First-principles data

r²SCAN+rVV10 shifted to the HSE06 gap run on Sr2HfSe4 (space group Pbam) finished: theoretical optical absorption onset relative to E_g = 0.44 eV, energy at which direct absorption first reaches 10 per micrometre = 3.27 eV, optical absorption coefficient for vertical transitions at a wavelength of 589 nm = 0.075 per μm, theoretical maximum power conversion efficiency of a 0.5 μm thick solar cell from direct absorption = 13.7 %
MACE-MPA-0 (machine-learned potential) run on tetragonal FeCo5Ni2 (space group I4/mmm), (1 0 0)-oriented surface, 8.7 Å thick finished: surface energy = 2.42 J/m²
r²SCAN run on Na2YScSeS3 (space group Pm) finished: mean atomic volume = 22.1 Å³ per atom
r²SCAN+rVV10 with HSE06 band edges run on tetragonal AgCuInGaTe4 (space group I-4), N replacing Te (N_{Te}) finished: acceptor ionization energy (−1/0) = 0.03 eV, (−1/0) defect level below the bottom of the conduction band = 1.08 eV
r²SCAN+rVV10 run on hexagonal lanthanum monotelluride (space group P63/mmc) finished: net spin moment = 0.00 Bohr magnetons per atom
HSE run on LiLuNiSn (space group F-43m), +2% biaxial strain in the (001) plane finished: theoretical lowest direct band-gap energy E_dir = 1.002 eV, strain energy per atom = 7.058 meV per atom, average in-plane stress (tensile positive) = 3.280 GPa
r²SCAN+U+rVV10 run on monoclinic C10H18MnN4O10 (space group C2/m) (remark: without LO-TO splitting) finished: highest optical phonon frequency at Γ = 3482 1/cm
r²SCAN run on cubic SrMgNi4 (space group F-43m) finished: magnetisation μ_0M = 0.19 T, P(E_F) = -61 %
GGA-PBEsol run on hexagonal Mo2Nb3N5 (space group P-6m2) finished: formation enthalpy = -0.98 eV atom⁻¹
r²SCAN run on tetragonal LiCd2GaS4 (space group I-42m), +3% equibiaxial strain in (001), other strain components zero (remark: without LO-TO splitting) finished: highest optical phonon frequency at Γ = 320 1/cm
r²SCAN+rVV10 run on Nb3MnP4 (space group Amm2) finished: largest local moment = 3.28 μ_B, magnetisation μ_0M = 0.00 T, magnitude of the spin polarisation of the Fermi-level density of states = 0.00 %, energy change from FM to the most stable non-FM ordering = -140 meV per magnetic atom
r²SCAN run on trigonal Pt2Ag (space group P-3m1) finished: K_0 = 207 GPa
r²SCAN run on monoclinic MgZn3W4O16 (space group P2) finished: ⟨V_Bader⟩(Mg) = 4.7 Å3, ⟨V_Bader⟩(Zn) = 8.7 Å3, ⟨V_Bader⟩(W) = 8.9 Å3, ⟨V_Bader⟩(O) = 12.3 Å3
r²SCAN run on orthorhombic Y3Ag2In9 (space group Immm) finished: reflectivity for light of wavelength 450 nm = 63 %, reflectivity for light of wavelength 550 nm = 60 %, reflectivity for light of wavelength 633 nm = 62 %, reflectivity for light of wavelength 650 nm = 63 %
r²SCAN+rVV10 run on orthorhombic RhSn3 (space group Cmce) finished: theoretical E_g = 0.00 eV
r²SCAN+rVV10 run on tetragonal ThOTe(001) grown on tetragonal ThOS(001) finished: work of interfacial separation = 0.67 J/m², smallest cross-interface atomic separation = 3.39 Å, interfacial dipole shift = -0.33 eV
r²SCAN+rVV10 run on luzonite-type In3GaAs4 (space group P-43m), interstitial B (B_{i}) (remark: with the framework broken) finished: interstitial boron binding energy = -3.70 eV
r²SCAN run on cubic Cu3Zn3Te2O12 (space group I213) finished: E_hull = 26 meV per atom, cohesive energy (E_coh) = 3.89 eV atom⁻¹, mass density = 6.28 g/cm3, spin-orbit-corrected formation energy per atom = -1.142 eV atom⁻¹
r²SCAN run on CsRb2EuF6 (space group C2/m) finished: net spin moment = 0.60 Bohr magnetons per atom
MACE-MPA-0 (machine-learned potential) run on trigonal Ba3CaFe2O9 (space group P-3m1) (remark: not the ground state) finished: mean atomic volume = 14.1 Å³ per atom
HSE06 + spin-orbit coupling run on monoclinic Na2Cu4S3 (space group C2/m), holes finished: absolute Seebeck coefficient S(T = 900 K) at doping level N = 1e+18 cm⁻³ = 408 μV K⁻¹, absolute Seebeck coefficient S(T = 900 K) at doping level N = 1e+19 cm⁻³ = 427 μV K⁻¹, absolute Seebeck coefficient S(T = 900 K) at doping level N = 1e+20 cm⁻³ = 237 μV K⁻¹, absolute Seebeck coefficient S(T = 900 K) at doping level N = 1e+21 cm⁻³ = 68 μV K⁻¹
r²SCAN+rVV10 run on orthorhombic KCe2CuSe4 (space group Cmcm) finished: electric field gradient (EFG) V_zz at potassium nuclei = 0.58 ×10²¹ V/m², η of the EFG at K = 0.15, absolute value of the nuclear quadrupole coupling constant of potassium = 0.852 MHz, highest ν_NQR(K) = 0.428 MHz, electric field gradient (EFG) V_zz at copper nuclei = 1.81 ×10²¹ V/m², η of the EFG at Cu = 0.98
HISS run on monoclinic Mg3ZnO2S2 (space group C2) finished: K_0 = 95 GPa
r²SCAN run on trigonal SrSnTeO6 (space group P312) finished: longitudinal e_max = 0.17 C/m², maximum longitudinal piezoelectric coefficient d_33* = 1.4 pC/N, largest shear piezoelectric modulus d = 2.8 pC/N, hydrostatic piezoelectric strain coefficient (magnitude) = 0.0 pC/N, maximum longitudinal g coefficient = 16.2 mV m/N, largest electromechanical coupling k_t² = 0.1 %
r²SCAN+rVV10 run on hexagonal GaSnTaO6 (space group P6322) finished: mean atomic volume = 11.0 Å³ per atom
r²SCAN+rVV10 run on Y3N2 (space group R-3m), (0001) surface finished: surface energy = 1.17 J/m²
r²SCAN shifted to the HSE06 gap run on orthorhombic Li5PS4Cl2 (space group Amm2) finished: static index of refraction (electronic only) = 1.95, optical permittivity ε_opt = 3.82, n at 589 nm = 2.00, Δn (long-wavelength limit) = 0.027, birefringence Δn at 589 nm = 0.032, V_d = 27
r²SCAN+rVV10 run on fcc Cu(111) grown on cubic Pd13Te3(111) finished: work of interfacial separation = 2.89 J/m², smallest cross-interface atomic separation = 2.42 Å, V_CPD = 0.303 eV
r²SCAN+U run on tetragonal FeIn2O4 (space group I41/amd) finished: O 2p PDOS per atom integrated over occupied states = 5.0, VBM-referenced center of mass of the occupied O 2p partial DOS = -3.82 eV
r²SCAN run on La2Cu2Zn15 (space group R-3m) finished: ρλ figure of merit along the worst transport axis = 19.5 ×10⁻¹⁶ Ω m²
r²SCAN run on NiPtGe2 (space group P21/m) finished: bare conduction-electron plasma energy E_p = 4.64 eV, minimum Drude plasma frequency over polarization directions = 4.18 eV, lowest bulk plasmon energy = 18.73 eV, percentage of solar radiation absorbed by an opaque slab = 45 %, visible transmittance T_vis at a film thickness of 10 nm = 23 %, width of the photon-energy range with hyperbolic dispersion = 0.00 eV
r²SCAN run on orthorhombic CaIrGaSn (space group Amm2) finished: elastic shear modulus = 39.0 GPa, Young's modulus E = 99.9 GPa, Poisson ratio (ν) = 0.28, mass density = 8.40 g/cm3, bulk modulus = 70.8 GPa, universal anisotropy factor A_U = 1.0